According to r²SCAN+rVV10, TlSmTe2 [R-3m, rhombohedral] has a compression modulus of 35 GPa.
At the r²SCAN level, SrSO4 [P6422] (at 600 K) shows a volumetric specific heat at constant volume of 2.13 MJ/(m³ K).
According to r²SCAN+rVV10, TlAgICl [P3m1, trigonal] has a hole effective mass in the ab plane of 1.2 mₑ and a hole eff. mass (c direction) of 2.8 mₑ.
According to r²SCAN, Fr2AgGaF6 [Fm-3m, cubic] has an n-type DOS effective mass of 0.43 mₑ, a N_c at room temperature of 7e+18 cm⁻³, an energy difference between the first and second conduction bands of 4.02 eV, a hole effective mass m_h* of 3.0 mₑ, an effective hole mass for density of states calculations of 13 mₑ and a hole effective density of states (Nv) at room temperature of 1.2e+21 cm⁻³.
According to r²SCAN, Fr2LiTlF6 [Fm-3m] has an average QTAIM atomic volume of Fr of 33.5 Å³, an average QTAIM atomic volume of Li of 3.9 Å³, an average QTAIM atomic volume of Tl of 14.7 Å³ and an average QTAIM atomic volume of F of 15.3 Å³.
At the PBEsol level, Cd3Zn3SSe5 [P3m1, trigonal] shows a lowest optical-branch frequency at the BZ center (negative for an imaginary mode) of 19.14 1/cm.
At the r²SCAN level, BaLaSi2 [Amm2, orthorhombic] shows a calculated bandgap energy of 0.00 eV.
According to HSE06 with spin-orbit coupling, PdS2 [C2/c, monoclinic] has an E_g,dir − E_g (HSE06+SOC) of 0.34 eV and a HSE06 band gap reduction due to spin-orbit coupling of 0.00 eV.
According to r²SCAN, CuMgOF2 [P2/m, monoclinic] has a calculated bandgap energy of 0.33 eV.
At the r²SCAN level, TaNbRuPt [Pmmm, orthorhombic] shows a principal EFG component V_zz at the Nb site of -0.31 ×10²¹ V/m², a magnitude of the Nb quadrupole coupling constant of 2.41 MHz, a highest-frequency Nb NQR line of 0.402 MHz and an asymmetry parameter η of the Ru EFG tensor of 0.50.
At the r²SCAN+rVV10 with HSE06 band edges level, C2/c BiVO4(010) on R-3 ZnPdF6(01-12) shows a valence band step from ZnPdF6 to BiVO4 of 1.68 eV.
According to r²SCAN, Ag2GaGeS4 [I-4] has a volume of 22.6 Å^3/atom.